La3Y2LuSb3P3 (space group Cm) by PBEsol → Debye temperature (elastic) 276.8 K
CaBi4O9 (space group P2/c), H interstitial (H_i), equilibrated with the crystal's decomposition phases by r²SCAN with HSE06 band edges (remark: further charges may be stable) → E_form (EF at midgap) 0.12 eV
LiMgSbO4 (space group Imma) by r2SCAN → abs(CQ) for Mg 7.47 MHz, position of the highest-frequency peak in the magnesium NQR spectrum 2.18 MHz, electric field gradient Vzz at Sb -19.7 ×10²¹ V/m², quadrupole asymmetry parameter for antimony 0.51, abs(CQ) for Sb 259 MHz, position of the highest-frequency peak in the antimony NQR spectrum 74.3 MHz
BaLa5Zn4 (space group P4/mmm) by r2SCAN → barium 5p occupation number per atom 6.0, band center ε_5p − EF of occupied Ba states -14.39 eV, lanthanum 5d occupation number per atom 2.6, band center ε_5d − EF of occupied La states -1.38 eV, lanthanum 4f occupation number per atom 0.1, band center ε_4f − EF of occupied La states -0.88 eV
zinc-blende GaSb, Br_i diffusion, q = +1 by r2SCAN (remark: The final single points moved r2SCAN's barrier by -0.14 eV, so it depends on the k-points, or on which electronic state a run finds; not checked against measurements) → E_mig for diffusion in three dimensions 1.20 eV
YRh2Ga (space group P4/mmm) by r2SCAN → ε2 at 3 eV excluding the intraband (Drude) term 11, ε2 at 5 eV excluding the intraband (Drude) term 13
C6H10N8O5 (space group P-1) by r²SCAN+rVV10 shifted to the HSE06 gap → n∞ 1.72, optical permittivity ε_opt 2.97, refractive index at a wavelength of 589 nm 1.75, zero-frequency electronic birefringence Δn(0) 0.369, birefringence at 589 nm 0.406, Abbe number Vd 31
TiVCP (space group P-6m2) by r2SCAN → electric field gradient Vzz at Ti 0.21 ×10²¹ V/m², quadrupole asymmetry parameter for titanium 0.00, abs(CQ) for Ti 1.25 MHz, position of the highest-frequency peak in the titanium NQR spectrum 0.267 MHz, electric field gradient Vzz at V -1.40 ×10²¹ V/m², quadrupole asymmetry parameter for vanadium 0.00
Ba2Pd4ZnAs3 (space group P-4m2) by r2SCAN → unscreened plasma energy of the conduction electrons 3.78 eV, minimum unscreened plasma energy over polarizations 2.31 eV, lowest volume plasmon energy Ep 12.40 eV, plasmonic FOM (−Re ε/Im ε) at 633 nm 0.66, opaque-surface solar absorptance α_sol 46 %, daylight transmittance of a 10 nm film 53 %
C8H16N2O8S2 (space group P-1), at p = 6 GPa by r²SCAN+D3(BJ) (remark: doubtful: the cell isn't fully relaxed) → theoretical bandgap 3.26 eV
SrZn2Ga6 (space group P4/mmm) by r2SCAN → plasma frequency 7.42 eV, vF,rms 11.7 ×10⁵ m/s, electrical resistivity times electron MFP 11.1 ×10⁻¹⁶ Ω m², min. plasma freq. 3.61 eV, largest intraband plasma frequency 8.72 eV, ρλ along the most favorable axis 8.34 ×10⁻¹⁶ Ω m²
swedenborgite (NaBe4SbO7), for T = 600 K by r2SCAN → median group speed of heat-conducting phonon modes 4.2 km/s